Calculated properties

According to DFT (PBEsol), AlAgY [No. 12] has a cell volume per atom of 20.9 Å^3/atom. At the DFT (r2SCAN) level, Co2LaSiP [No. 107] shows a heat of formation of -0.84 eV/atom. According to DFT (r2SCAN), Cu4Ni3Mn [No. 12] has a net spin moment of 0.00 μB per atom. At the r²SCAN+rVV10 level, thallium(I) selenide [No. 164] shows a calculated band gap of 0.00 eV.